- ordered Li₂MgHf₀.₅Zr₁.₅N₄ (space group R-3m), V(N)× center: r2SCAN change of the net moment by a vacancy 0.00 μB
- Li₃BN₂ (space group P2₁/c), V(B)× center: r2SCAN change of the net moment by a vacancy 1 μB